DFT results

Electrons in Hg4Te3Se in Pmn21 was studied in HSE06 + SOC, where its Seebeck coefficient at 600 K and a carrier concentration of 1e+18 cm⁻³ equals -82 μV K⁻¹ and its Seebeck coefficient at 600 K and a carrier concentration of 1e+19 cm⁻³ equals -83 μV K⁻¹.

Within r2SCAN meta-GGA, ErFe2Ge2 in I4/mmm, no. 139 (remark: metallic, and in good metals electrons carry most of the heat) is found to have a B/G of 2.04, a longitudinal acoustic velocity of 4.73 km s⁻¹, a S-wave velocity VS of 2.58 km s⁻¹, a mean sound speed of 2.88 km s⁻¹, a Debye characteristic temperature of 337 K and a minimum lattice contribution to the thermal conductivity of 0.85 W/(m·K).